Calculated properties

Compound	Symmetry	Theory	ρ(300 K) [micro-ohm cm]
WPtNi2	I-4m2	DFT (r2SCAN)	25